First-principles data

Hf2ZrGa4 (I4/mmm) was studied in r2SCAN, where its abs. cross section per particle volume (small sphere in water, 400–700 nm) equals 11 μm²/μm³ and its abs. cross section per particle volume (small sphere in water, 700–1350 nm) equals 6.1 μm²/μm³.

monoclinic Au2 Cu5 Zn5 (#12) was studied in r2SCAN, where its abs. cross section per particle volume (small sphere in water, 400–700 nm) equals 23 μm²/μm³ and its abs. cross section per particle volume (small sphere in water, 700–1350 nm) equals 1.1 μm²/μm³.

Within r2SCAN, cubic Ru2 Ta1 Y1 (#225) is found to have an abs. cross section per particle volume (small sphere in water, 400–700 nm) of 12 μm²/μm³ and an abs. cross section per particle volume (small sphere in water, 700–1350 nm) of 4.0 μm²/μm³.

orthorhombic Au1 Ca2 Si3 (#69) was studied in r2SCAN, where its abs. cross section per particle volume (small sphere in water, 400–700 nm) equals 9.4 μm²/μm³ and its abs. cross section per particle volume (small sphere in water, 700–1350 nm) equals 6.7 μm²/μm³.

orthorhombic Pt2 Sc3 Si3 (#63) was studied in r2SCAN, where its abs. cross section per particle volume (small sphere in water, 400–700 nm) equals 15 μm²/μm³ and its abs. cross section per particle volume (small sphere in water, 700–1350 nm) equals 5.6 μm²/μm³.

orthorhombic La1 Te4 Y3 (#65) was studied in r2SCAN+rVV10, where its abs. cross section per particle volume (small sphere in water, 400–700 nm) equals 27 μm²/μm³ and its abs. cross section per particle volume (small sphere in water, 700–1350 nm) equals 18 μm²/μm³.

Within r2SCAN, Sr2Pd3AgAl4 (P-4m2) is found to have an abs. cross section per particle volume (small sphere in water, 400–700 nm) of 35 μm²/μm³ and an abs. cross section per particle volume (small sphere in water, 700–1350 nm) of 3.9 μm²/μm³.

tetragonal Cu3 Zn1 Zr8 (#123) was studied in r2SCAN, where its abs. cross section per particle volume (small sphere in water, 400–700 nm) equals 14 μm²/μm³ and its abs. cross section per particle volume (small sphere in water, 700–1350 nm) equals 4.6 μm²/μm³.

tetragonal Dy1 Ge1 Ti1 (#129) was studied in r2SCAN, where its abs. cross section per particle volume (small sphere in water, 400–700 nm) equals 14 μm²/μm³ and its abs. cross section per particle volume (small sphere in water, 700–1350 nm) equals 5.4 μm²/μm³.

orthorhombic La3 Pt2 Sn7 (#65) was studied in r2SCAN, where its abs. cross section per particle volume (small sphere in water, 400–700 nm) equals 14 μm²/μm³ and its abs. cross section per particle volume (small sphere in water, 700–1350 nm) equals 4.3 μm²/μm³.

tetragonal Al4 Au3 Pd1 Y2 (#115) was studied in r2SCAN, where its abs. cross section per particle volume (small sphere in water, 400–700 nm) equals 26 μm²/μm³ and its abs. cross section per particle volume (small sphere in water, 700–1350 nm) equals 5.6 μm²/μm³.

Ba3Bi2ZnO9 (P-3m1) was studied in r2SCAN, where its abs. cross section per particle volume (small sphere in water, 400–700 nm) equals 6.7 μm²/μm³ and its abs. cross section per particle volume (small sphere in water, 700–1350 nm) equals 4.4 μm²/μm³.

Within r2SCAN, monoclinic ordered LaHf0.5Zr0.5P2 (#10) is found to have an abs. cross section per particle volume (small sphere in water, 400–700 nm) of 12 μm²/μm³ and an abs. cross section per particle volume (small sphere in water, 700–1350 nm) of 13 μm²/μm³.

Au2GeP2 (C2/m) was studied in r2SCAN, where its abs. cross section per particle volume (small sphere in water, 400–700 nm) equals 11 μm²/μm³ and its abs. cross section per particle volume (small sphere in water, 700–1350 nm) equals 5.4 μm²/μm³.

Within r2SCAN, tetragonal Al2 Cr1 Ni9 (#123) is found to have an abs. cross section per particle volume (small sphere in water, 400–700 nm) of 13 μm²/μm³ and an abs. cross section per particle volume (small sphere in water, 700–1350 nm) of 2.6 μm²/μm³.

tetragonal Au1 In4 Rh5 (#123) was studied in r2SCAN, where its abs. cross section per particle volume (small sphere in water, 400–700 nm) equals 19 μm²/μm³ and its abs. cross section per particle volume (small sphere in water, 700–1350 nm) equals 5.6 μm²/μm³.

Within r2SCAN, orthorhombic Au4 Bi1 (#74) is found to have an abs. cross section per particle volume (small sphere in water, 400–700 nm) of 14 μm²/μm³ and an abs. cross section per particle volume (small sphere in water, 700–1350 nm) of 3.9 μm²/μm³.

Within r2SCAN, Ca2Pt4Ga3Bi (P-4m2) is found to have an abs. cross section per particle volume (small sphere in water, 400–700 nm) of 24 μm²/μm³ and an abs. cross section per particle volume (small sphere in water, 700–1350 nm) of 4.3 μm²/μm³.

Within r2SCAN, tetragonal Ni2 Pd1 Y4 (#122) is found to have an abs. cross section per particle volume (small sphere in water, 400–700 nm) of 19 μm²/μm³ and an abs. cross section per particle volume (small sphere in water, 700–1350 nm) of 5.2 μm²/μm³.

Within r2SCAN, orthorhombic Ir1 Sr4 Zn3 (#25) is found to have an abs. cross section per particle volume (small sphere in water, 400–700 nm) of 30 μm²/μm³ and an abs. cross section per particle volume (small sphere in water, 700–1350 nm) of 7.8 μm²/μm³.

YbMgGe (Pnma) was studied in r2SCAN, where its abs. cross section per particle volume (small sphere in water, 400–700 nm) equals 10 μm²/μm³ and its abs. cross section per particle volume (small sphere in water, 700–1350 nm) equals 4.0 μm²/μm³.

rhombohedral Au1 Bi8 Ni3 (#148) was studied in r2SCAN, where its abs. cross section per particle volume (small sphere in water, 400–700 nm) equals 11 μm²/μm³ and its abs. cross section per particle volume (small sphere in water, 700–1350 nm) equals 3.0 μm²/μm³.

Within r2SCAN, tetragonal Hf2 N1 (#141) is found to have an abs. cross section per particle volume (small sphere in water, 400–700 nm) of 17 μm²/μm³ and an abs. cross section per particle volume (small sphere in water, 700–1350 nm) of 5.1 μm²/μm³.

orthorhombic Au6 Pd6 Y1 (#71) was studied in r2SCAN, where its abs. cross section per particle volume (small sphere in water, 400–700 nm) equals 20 μm²/μm³ and its abs. cross section per particle volume (small sphere in water, 700–1350 nm) equals 5.7 μm²/μm³.